First-principles data

cubic antiperovskite Ca₃GeO (space group Pm3̄m, cubic) by r2SCAN -> unit-cell volume (5 atoms) 104.8 Å³, volume per atom 20.97 Å³